Computed values

Task: estimate the r2SCAN with HSE06 band edges result for a Si atom occupying a B lattice site (Si_B) in Sr2BN2F (Pnma, #62) (in the growth that favours it most).
Answer: formation energy for E_F in the middle of the band gap 2.61 eV

Task: estimate the r2SCAN+rVV10 with HSE06 band edges result for a Ba monovacancy (V_Ba) in Ba3As14 (P21/c, #14) (site 4e at 0.18 0.16 0.37, in the growth that favours it most) (remark: further charges may be stable).
Answer: formation energy for E_F in the middle of the band gap 1.48 eV